Computed values

BiAu$_2$Sr$_2$ (Immm) | r2SCAN+rVV10 | ε$_1$ at 633 nm 2.4 | imaginary part of the dielectric function at 633 nm 19
Pd$_4$MgSc$_2$La (R$\bar{3}$m) | DFT-r2SCAN | ε$_1$ at 633 nm -7.4 | imaginary part of the dielectric function at 633 nm 7.8